DFT results

double perovskite FeLaNaO6W
functional: HSE06 hybrid DFT
theoretical E_gap: 2.4 eV

Ca6CrLa2Mn7O24 (P-1, No. 2)
functional: HSE06 hybrid DFT
theoretical E_gap: 0.0 eV

CoCrGaO4 (P4_122, No. 91)
functional: HSE06 hybrid DFT
theoretical E_gap: 4.1 eV

Mg3Sn2Sr (C2/m, No. 12)
functional: HSE06 hybrid DFT
theoretical E_gap: 0.0 eV

Cu3K3P2 (R-3m, No. 166)
functional: LC-ωPBE+SOC
theoretical E_gap: 6.2 eV

Na2Pb2S3 (C2/m, No. 12), +1.5% uniaxial deformation along [001], cell otherwise fixed
functional: HSE12
theoretical E_gap: 2.2 eV

Bi2CuSe5Sn (Cmc2_1, No. 36)
functional: HSE06 hybrid DFT
theoretical E_gap: 0.0 eV

AsBaHSr (P6_3mc, No. 186)
functional: HSE06 hybrid DFT
theoretical E_gap: 2.5 eV

O8SiSn6 (F-43m, No. 216), at 10 gigapascals
functional: HSE06 hybrid DFT
theoretical E_gap: 1.2 eV

wurtzite-derived BeN2Si
functional: r2SCAN meta-GGA
theoretical E_gap: 5.8 eV

Co5Pt2 (C2/m, No. 12), (100) facet, 8.0 Å thin film
functional: HSE06 hybrid DFT
theoretical E_gap: 0.0 eV

STe5Zn6 (Cm, No. 8), +2% (001) biaxial strain
functional: TASK
theoretical E_gap: 1.6 eV

Ni2CuAl (I4/mmm), -1% biaxial strain in the (001) plane
functional: PBEsol+DMFT
theoretical E_gap: 0.0 eV

N8Si5Sr2 (Pmn2_1, No. 31), r2SCAN-optimized structure
functional: evGW0
theoretical E_gap: 5.2 eV
experiment: optical gap 4.4 eV (approximate, reflection spectrum)

F6KLiSe (P312, No. 149)
functional: HSE06 hybrid DFT
theoretical E_gap: 5.7 eV

C2H6MnO6 (P2_1/c, No. 14)
functional: HSE06 hybrid DFT
theoretical E_gap: 5.0 eV

Ge2NiSr (Cmcm, No. 63), -2.4% (010) biaxial strain
functional: DFT (PBEsol)
theoretical E_gap: 0.0 eV

Cu2GaOsSc4 (R-3m, No. 166)
functional: r2SCAN meta-GGA
theoretical E_gap: 0.0 eV

diaspore-type GaHO2
functional: HSE06 hybrid DFT
theoretical E_gap: 5.5 eV
experiment: GaHO2 (α, Pnma): optical gap 5.27 eV (direct allowed transition, sol-gel dip-coated film on quartz, UV-VIS absorption)

Al2Co9Y (P4/mbm, No. 127)
functional: HSE06 hybrid DFT
theoretical E_gap: 0.0 eV

BaAu3Ni2 (P6/mmm)
functional: PBEsol+DMFT
theoretical E_gap: 0.0 eV

Co6GeNi (P-6m2, No. 187), (0001)-plane biaxial strain: +1.5%, cell clamped out of plane
functional: r2SCAN meta-GGA
theoretical E_gap: 0.0 eV

Sb2Se (P2_1/m, No. 11)
functional: HSE06 hybrid DFT
theoretical E_gap: 0.0 eV

As2Bi2PdPt7 (I4/mmm, No. 139)
functional: HSE06 hybrid DFT
theoretical E_gap: 0.0 eV

Na4NpSe8Y3 (R-3m, No. 166)
functional: r2SCAN+rVV10
theoretical E_gap: 1.1 eV

Cl6Fr2Re (Fm-3m, No. 225)
functional: HSE06 hybrid DFT
theoretical E_gap: 3.0 eV

Ir2WGa (P4/mmm)
functional: r2SCAN meta-GGA
theoretical E_gap: 0.0 eV

Ac3PaRb3Se8 (R-3m, No. 166)
functional: r2SCAN+rVV10
theoretical E_gap: 0.9 eV

RuSTe (P-3m1, No. 164)
functional: r2SCAN+rVV10
theoretical E_gap: 0.0 eV

BiBr6Cs2In (P2_1/c, No. 14)
functional: HSE06 hybrid DFT
theoretical E_gap: 1.5 eV

HfTiNbSn (P4mm)
functional: r2SCAN meta-GGA
theoretical E_gap: 0.0 eV

O5Ta2 (Pmmn, No. 59)
functional: HSE06 hybrid DFT
theoretical E_gap: 3.8 eV
experiment: O5Ta2 (phase not stated): band gap 3.9 eV